Simulation summary

formula; symmetry; theory; result
B2 VMn; -; PBE; "unit cell volume 23.70 Å³; number of atoms in the cell 2"
SiGe; No. 95; PBEsol; "unit cell volume 170.2 Å³; number of atoms in the cell 8"
GeScInSe4; I-4m2; PET-OMAD-S (machine-learned potential); "unit cell volume 328.3 Å³; number of formula units Z 2"
Ti3Al5; No. 65; r2SCAN; "unit cell volume 253.6 Å³; number of formula units Z 2"
Co3FeSe4; No. 8; r2SCAN; unit cell volume (Z = 2) 336.6 Å³
WTiSi; No. 63; LDA; "unit cell volume 174.5 Å³; number of formula units Z 4"
Na2BaWO5; No. 44; r2SCAN; "unit cell volume 256.5 Å³; number of formula units Z 2"
AsSbSeTe2; No. 5; TPSS; "unit cell volume 627.3 Å³; number of formula units Z 4"
Ga6Al4As5P3Sb2; No. 5; MACE-MPA-0+D3(BJ) (machine-learned potential); "unit cell volume 921.6 Å³; number of atoms in the cell 40"
V2CrMn; No. 123; HISS; "unit cell volume 46.23 Å³; number of atoms in the cell 4"
Cr6InSi; No. 200; PET-OMat-S (machine-learned potential); unit cell volume (8 atoms) 101.9 Å³
NaLi2AuI4; No. 121; LDA; unit cell volume (16 atoms) 527.6 Å³